Simulation summary

Calculations on Sc2VAsO8 [I-4m2] with mBEEF yield a conventional cell volume of 285.7 Å³, a number of formula units Z of 2 and a volume per atom of 11.90 Å³. With SCAN, we obtain for KGaF4 [I-4m2] a conventional cell volume (Z = 2) of 184.2 Å³. Calculations on LaScNiP2 [P63mc] with DFT-r2SCAN yield a conventional cell volume (Z = 2) of 190.3 Å³. Calculations on CsIn2Te4 [P-1] with r²SCAN+rVV10 yield a conventional cell volume (14 atoms) of 572.0 Å³ and a volume per atom of 40.86 Å³. Calculations on KMnP [P4/nmm] with DFT-PBE (remark: not the ground state) yield a conventional cell volume of 153.9 Å³, a number of atoms in the cell of 6 and a volume per atom of 25.64 Å³. With PET-OMAD-S (machine-learned potential), we obtain for rutile-type ZrO2 [P42/mnm] a conventional cell volume of 76.20 Å³, a number of atoms in the cell of 6 and a volume per atom of 12.70 Å³. Calculations on Ir3Pd [Pm-3m] with DFT-PBEsol yield a conventional cell volume (Z = 1) of 56.69 Å³. With DFT-r2SCAN, we obtain for La6Si2Sb [Immm] a conventional cell volume of 1110 Å³ and a number of atoms in the cell of 36. With DFT-PBEsol, we obtain for LuHf2TaO8 [Cmc21] a conventional cell volume (48 atoms) of 547.2 Å³. Calculations on SrCaHf2O6 [R3] with PBE0 yield a conventional cell volume (hexagonal axes) of 423.9 Å³ and a number of formula units Z of 3. With AM05, we obtain for La3Hg2 [I4/mmm] a conventional cell volume (Z = 2) of 292.0 Å³. Calculations on RuCoPdSi6 [Imm2] with DFT-PBEsol yield a conventional cell volume of 256.4 Å³ and a number of formula units Z of 2. Calculations on Mg2HfZr7Zn2 [I4mm] with PET-OMat-S (machine-learned potential) yield a conventional cell volume (24 atoms) of 523.9 Å³ and a volume per atom of 21.83 Å³. Calculations on In5Bi6 [Immm] with r²SCAN+rVV10 yield a conventional cell volume of 658.2 Å³ and a number of formula units Z of 2. With DFT-PBE, we obtain for Mn3As2P10 [P21/c] a conventional cell volume of 467.7 Å³, a number of formula units Z of 2 and a volume per atom of 15.59 Å³. Calculations on Fe2Pd3Au [P4/mmm] with EAM (force field) yield a conventional cell volume of 84.78 Å³ and a number of atoms in the cell of 6. With DFT (LDA), we obtain for Y3PdAl5 [P-62m] a conventional cell volume of 176.5 Å³ and a number of formula units Z of 1. Calculations on 2H-WSe2 [P63/mmc] with rev-vdW-DF2 yield a conventional cell volume of 125.8 Å³ and a number of atoms in the cell of 6. With DFT-PBE, we obtain for Al4P3Sb [R3m] a conventional cell volume (hexagonal axes) of 551.1 Å³, a number of formula units Z of 3 and a volume per atom of 22.96 Å³. With DFT-r2SCAN, we obtain for HfNi15Al4 [P4/mmm] a conventional cell volume of 225.8 Å³, a number of formula units Z of 1 and a volume per atom of 11.29 Å³. Calculations on rock-salt InP with DFT-PBEsol yield a conventional cell volume (Z = 4) of 161.9 Å³ and a volume per atom of 20.24 Å³. Calculations on Ti4Fe2Ru7Al [R-3m] with DFT-r2SCAN yield a conventional cell volume (hexagonal axes) of 583.0 Å³ and a number of atoms in the cell of 42. Calculations on TiNb [P4/mmm] with PET-OMAD-S (machine-learned potential) (remark: doubtful: it relaxed to a cell whose proportions differ from the given one's by over 8%) yield a conventional cell volume of 33.59 Å³ and a number of formula units Z of 1. Calculations on Y6AsP4Bi [C2/m] with DFT-r2SCAN yield a conventional cell volume of 589.5 Å³ and a number of formula units Z of 2. Calculations on 4H-ZnS [P63mc] with Stillinger-Weber (force field) yield a conventional cell volume (8 atoms) of 158.0 Å³ and a volume per atom of 19.75 Å³. With DFT-r2SCAN, we obtain for SnGeSiC [Pmn21] a conventional cell volume (Z = 2) of 135.4 Å³. Calculations on Rb3Tl2Br9 [P-3m1] with r²SCAN+rVV10 yield a conventional cell volume (14 atoms) of 476.7 Å³. Calculations on Ti3Re3Si2P [P-62m] with DFT-PBE yield a conventional cell volume (Z = 1) of 128.4 Å³ and a volume per atom of 14.27 Å³. With r²SCAN+rVV10, we obtain for Hf6CCl12 [R-3] a conventional cell volume (hexagonal axes, Z = 3) of 1245 Å³. Calculations on HfMn2Sb2 [I4/mmm] with rSCAN yield a conventional cell volume of 201.1 Å³ and a number of atoms in the cell of 10. With DFT-r2SCAN, we obtain for Mn3Ni [Pmm2] a conventional cell volume of 52.16 Å³ and a number of formula units Z of 1. Calculations on Ba2TiSnO6 [Fm-3m] with HISS yield a conventional cell volume (40 atoms) of 523.0 Å³.